* LiIrAl2 (space group Fm-3m): DFT (PBE) unit-cell volume (Z = 4) 221.8 Å³, volume per atom 13.86 Å³